With r2SCAN+rVV10 with HSE06 band edges, we obtain for a TeO2 (101)/rhombohedral Ga2O3 (0001) stack a valence offset (film less substrate) of -0.188 eV and a conduction offset (film less substrate) of -0.698 eV.

Calculations on P42/mnm TiO2(101) on Cmcm BaPdS2(010) with r2SCAN+rVV10 with HSE06 band edges yield a valence offset (film less substrate) of -2.10 eV and a conduction offset (film less substrate) of 0.08 eV.

Calculations on a KErTe2 (11-20)/hexagonal MoTe2 (0001) stack with r2SCAN+rVV10 with HSE06 band edges (remark: 4f levels left out) yield a valence offset (film less substrate) of 0.422 eV and a conduction offset (film less substrate) of 0.860 eV.

Calculations on a BaO (100)/SiO2 (001) (P41212) stack with r2SCAN+rVV10 with HSE06 band edges yield a valence offset (film less substrate) of 3.28 eV and a conduction offset (film less substrate) of -1.05 eV.